Calculated properties

[r²SCAN] Sr₆Y₂Ga₄O₁₅ (#5): C46 = 4.6 GPa
[r²SCAN+rVV10] NiBi3 (Pnma): C12 = 40.4 GPa, C22 = 75.9 GPa, C23 = 36.0 GPa, C33 = 48.0 GPa
[r²SCAN] Ba₃Sr₂Mg₃ (#71): C44 = 6.2 GPa, C55 = 14.3 GPa, C66 = 14.1 GPa
[r²SCAN] Ti₄CoNiAs₂ (#6): C44 = 109 GPa, C55 = 75.7 GPa, C66 = 103 GPa, C15 = -17.5 GPa, C25 = 6.5 GPa, C35 = -17.7 GPa
[r²SCAN] Fe₂ZnAl (#123) (remark: elastically unstable): C11 = 152 GPa, C12 = 160 GPa, C13 = 99.9 GPa, C33 = 210 GPa, C44 = 89.8 GPa, C66 = 152 GPa
[r²SCAN+rVV10] Ba₃Pd₂Sb₄ (#12): C11 = 72.2 GPa, C12 = 36.6 GPa, C13 = 33.9 GPa, C22 = 106 GPa, C23 = 41.3 GPa, C33 = 82.3 GPa
[r²SCAN+rVV10] BaYCuTe3 (P21/m): C44 = 19.0 GPa, C55 = 17.2 GPa, C66 = 33.7 GPa, C15 = -2.0 GPa, C25 = -2.5 GPa, C35 = 1.3 GPa
[r²SCAN+rVV10] Mn₂TiSe₆ (#12): C44 = 27.9 GPa, C55 = 26.7 GPa, C66 = 20.6 GPa, C15 = 10.2 GPa, C25 = 3.5 GPa, C35 = 21.3 GPa